Computed values

LaPt (P63/mmc) by HSE12s+SOC -> calculated band gap 0.00 eV [observed: LaPt (Cmcm): band gap 0 eV (a metal, no gap)]
In2Ga5P3As4 (R3m) by HSE06 -> volume 23.3 Å³/atom